DFT results

tetragonal Ti2RhGe2 in P4/mbm, No. 127 was studied in r²SCAN, where its interband ε2 (3 eV) equals 16 and its interband ε2 (5 eV) equals 9.7.
Within r2SCAN+rVV10, rhombohedral KNa2SmI6 in R3, No. 146 (remark: 4f levels left out) is found to have an energy above hull of 37 meV/atom, a density of 4.05 g/cm³ and a formation energy with spin-orbit coupling of -1.537 eV/atom.